DFT results

Q: What does r2SCAN shifted to the HSE06 gap+SOC give for Cs2ThU3O12 in R-3m?
A: The long-wavelength limit of the optical refractive index n_∞ is 1.93, the optical dielectric constant is 3.72, the index of refraction at 589 nm is 1.98, the optical birefringence (λ → ∞) is 0.000, the double refraction for 589 nm light is 0.013 and the Abbe no. is 22.

Task: estimate the r2SCAN+rVV10 shifted to the HSE06 gap result for Tl2CuHgI6 in C2/m.
Answer: long-wavelength limit of the optical refractive index n_∞ 2.63, optical dielectric constant 6.90, index of refraction at 589 nm 2.23, optical birefringence (λ → ∞) 0.451, double refraction for 589 nm light 0.713 and direct-transition absorption onset at α = 1 × 10⁴ cm⁻¹ 1.23 eV